* tetraindium triselenide (In4Se3) in Pnnm, no. 58, H_i: r2SCAN+rVV10, against HSE06's band edges E_f(H_i⁺, E_F = E_VBM) 0.75 eV